crystal, symmetry, theory, remark, result
MoVSi, "P-62m, hexagonal", GGA-PBEsol, -, cell volume 124.2 Å³; number of atoms in the cell 9
Na2SbAsSe4, "Pc, monoclinic", r²SCAN, -, cell volume (Z = 2) 442.2 Å³
V4Ni2O13, "P-1, triclinic", r2SCAN+U, -, conventional cell volume (Z = 1) 261.1 Å³; volume per atom 13.74 Å³
ZrN, "F-43m, cubic", SevenNet-0 (machine-learned potential), -, unit cell volume (8 atoms) 124.3 Å³
P2S3, "Pmn21, orthorhombic", MACE-MPA-0+D3(BJ) (machine-learned potential), doubtful: it relaxed to a cell whose proportions differ from the given one's by over 8%, cell volume (Z = 2) 244.5 Å³
wurtzite ZnTe, -, PW91, -, volume of the conventional unit cell 116.7 Å³; number of atoms in the cell 4
Ir2Mg2Sr, "I4/mmm, tetragonal", PET-OMAD-S (machine-learned potential), -, conventional cell volume (10 atoms) 208.7 Å³
Te, "Pm-3m, cubic", PBE+D3(BJ), -, unit-cell volume 31.29 Å³; number of atoms in the cell 1